First-principles data

Formula	Symmetry	Case	Functional	Result
stannite Ag2ZnSnS4	-	Sn 3d5/2	HSE06	core-level binding energy referenced to the VBM 483.14 eV
α-AgSbS2	C2/c	Sb 3d core level, reference: antimony, in space group 166	r2SCAN	core-level binding energy referenced to the VBM 528.68 eV; chemical shift of the core level 0.48 eV; core-level shift in the initial-state approximation -0.33 eV; final-state screening contribution to the chemical shift 0.82 eV
tin sulfide SnS2	R-3m	S 2p3/2	HSE06	core-level binding energy referenced to the VBM 159.71 eV
strontium bismuth oxide SrBi2O6	P-31m	Bi 4f7/2	HSE06	core-level binding energy referenced to the VBM 154.43 eV